DFT results

formula; space group; theory; result
Pt2NiIrAl6; P3m1; r²SCAN+rVV10; cell volume (Z = 1) 152.2 Å³
Sr4Pb4TeBr14; Imm2; HSE06+D3; "cell volume 1373 Å³; number of atoms in the cell 46"
Cd3Zn4O7; R3m; PBEsol; "cell volume (hexagonal axes) 565.6 Å³; number of atoms in the cell 42"
ThRu2Ge2; I4/mmm; r2SCAN; cell volume (Z = 2) 182.2 Å³
La2Cu6In; P-3m1; PET-MAD-S 1.6 (machine-learned potential); "cell volume 162.6 Å³; number of atoms in the cell 9; volume per atom 18.07 Å³"
Tb2B; R-3m; r2SCAN; cell volume (hexagonal axes, 9 atoms) 226.1 Å³
NaInO2 (sodium indate); P4mm; SevenNet-l3i5 (machine-learned potential); "cell volume 58.19 Å³; number of atoms in the cell 4"
Nd4Cu5O11; C2/m; r²SCAN+U; "cell volume 1017 Å³; number of formula units Z 4"
Ba3GeO5; P-43m; PBEsol; cell volume (9 atoms) 168.8 Å³
KScFe2O4; P4/mmm; PBE; cell volume (8 atoms) 102.9 Å³
Ra3Ga3N5; C2/c; r2SCAN; "cell volume (Z = 8) 1627 Å³; volume per atom 18.49 Å³"
HgTeSe2; C2/m; optB88-vdW; cell volume (Z = 2) 229.0 Å³
Nb3Ru6AlAg2; Immm; MACE-MPA-0 (machine-learned potential); cell volume (24 atoms) 371.9 Å³
Sr2NiZnN; P4/mmm; HSE06; "cell volume 105.8 Å³; number of formula units Z 1"
AgZn2InS4; I-4; r²SCANh; "cell volume 349.1 Å³; number of formula units Z 2; volume per atom 21.82 Å³"
TaNbAsN; Pc; optB88-vdW; cell volume (8 atoms) 133.3 Å³